Simulation summary

tetragonal V2FeRh [P4/mmm, tetragonal] by r2SCAN => maximum ρλ over the transport axes 7.86 ×10⁻¹⁶ Ω m², transport spin polarisation 4 %
orthorhombic yttrium fluoride, diffusion of interstitial Ti, 2+ charge state, unpaired electrons: 2 by r2SCAN => migration energy (Em) parallel to [0 1 0] 1.36 eV, upper bound on the 3D migration barrier 1.94 eV
cubic Ba2MnScO6 [Fm-3m, cubic] by r2SCAN+U => interband contribution to ε2 at 3 eV 1.6, interband contribution to ε2 at 5 eV 2.5
monoclinic PtNi6Zn2 [C2/m, monoclinic] by PBEsol+DMFT => largest local d moment surviving at long times in the paramagnet 0.250 Bohr magnetons, largest instantaneous d-shell magnetic moment 1.002 Bohr magnetons, QP mass enhancement 2.002
amorphous Co69Y24B7 by r2SCAN (remark: a learned potential made the glass) => mass density (ρ) 6.862 g/cm^3, ΔE_form 0.002 eV atom⁻¹
ScSn [Cmcm], (111) surface by r2SCAN => work function 4.2 eV
Ti4TaPd3 [P4/mmm] by PBEsol => min. optical phonon freq. at Γ (imag. as negative) 57.81 1/cm
Ni6Ge2As [P-62m] by r2SCAN => absolute value of the nuclear quadrupole coupling constant of arsenic 23.2 MHz, highest As NQR frequency 11.6 MHz
tetragonal Tl2MnSiTe4 [I-42m, tetragonal] by PBEsol+DMFT => largest local d moment surviving at long times in the paramagnet 4.809 Bohr magnetons, largest instantaneous d-shell magnetic moment 4.830 Bohr magnetons
monoclinic ScGe2SbTe5 [Cm, monoclinic] by HSE06 (remark: without LO-TO splitting) => highest optical phonon frequency at Γ 214 1/cm
rhombohedral NaCdBr3 [R-3, rhombohedral] by r2SCAN+rVV10 => electron DOS effective mass 0.33 m_0, conduction-band effective DOS at 300 K 4.8e+18 cm^-3, CB1–CB2 separation 1.21 eV, hole eff. mass 2.4 m_0, effective hole mass for density of states calculations 9.6 m_0, effective density of states in the valence band at 300 K 7.4e+20 cm^-3
monoclinic Mn4In4Se5S5 [Cm, monoclinic] by r2SCAN+rVV10 => stiffness coefficient c44 25.2 GPa, stiffness coefficient c55 14.4 GPa, stiffness coefficient c66 9.5 GPa, stiffness coefficient c15 2.7 GPa, stiffness coefficient c25 -0.4 GPa, stiffness coefficient c35 -11.8 GPa
tetragonal Zn4MnTe4Se [I-4, tetragonal] by r2SCAN+rVV10 (remark: without LO-TO splitting) => highest optical phonon frequency at Γ 207 1/cm
alpha-quartz silica [P3_221, trigonal], pair made of a Ga-on-Si substitution and a C-on-O substitution by PBE0 (remark: C_O–Ga_Si(+1) has rearranged away from the named sites; C_O–Ga_Si can rearrange into a lower defect) => (+1/0) CTL above the VBM 4.37 eV
rhombohedral Sc2PbHfO6 [R3, rhombohedral], on the lattice of Sc2PbTiO6 by HSE06 (remark: without LO-TO splitting) => highest optical phonon frequency at Γ 724 1/cm
baddeleyite-type titanium dioxide [P2_1/c, monoclinic], Ga-on-Ti substitution, in the growth that favours it most by r2SCAN with HSE06 band edges => defect formation energy at mid-gap 0.97 eV
triclinic Ga4Se3S5 [P1, triclinic], -2.4% biaxial strain in the (001) plane by r2SCAN (remark: without LO-TO splitting) => highest optical phonon frequency at Γ 410 1/cm
trigonal Nb3TeI7 [P3m1, trigonal], H interstitial defect by DD-RSH-CAM => (+1/0) CTL above the VBM 0.61 eV, donor ionization energy (+1/0) 0.74 eV
NaAl(AsO4)F [C2/c] by r2SCAN => maximum phonon frequency 966 1/cm, highest zone-centre LO frequency 966 1/cm, average phonon frequency 413 1/cm, Debye temperature from the mean phonon frequency 792 K, maximum phonon gap 180 1/cm, E_ZPE 76.8 meV/atom
rhombohedral Ca3FeRhO6 [R-3c, rhombohedral] by r2SCAN+U and HSE06 => static dielectric constant 16
B1 zirconium carbide, Cd-on-Zr substitution, 25% Cd by LDA => average DOS within approximately ±0.4 eV of the Fermi level 0.332 states/eV per atom
monoclinic Mg5CdS6 [C2/m, monoclinic], Mg vacancy, site 4g at 0 0.33 0, in the growth that favours it most by r2SCAN with HSE06 band edges (remark: further charges may be stable) => energy of formation for net charge +4 with the electron chemical potential at the VBM 0.57 eV, energy of formation for net charge +2 with the electron chemical potential at the VBM 0.79 eV, energy of formation for net charge 0 with the electron chemical potential at the VBM 2.39 eV, energy of formation for net charge -2 with the electron chemical potential at the VBM 3.39 eV
tetragonal NbW5Mo2 [P4/mmm, tetragonal] by HSE06 (remark: doubtful: it includes the strain energy of another functional's geometry) => formation energy from the elements 0.0 eV atom⁻¹
inverse spinel zinc orthostannate [Imma, orthorhombic] by MPB, on r2SCAN with the gap of HSE06 => shortest anomalous-dispersion wavelength λ_min of a waveguide 671 nm